Calculated properties

## Fe₂Co₂Ge(0001) surface in R3̄m, #166, t_film = 4.1 Å
LDA results
net magnetic moment μ: 1.59 μ_B/atom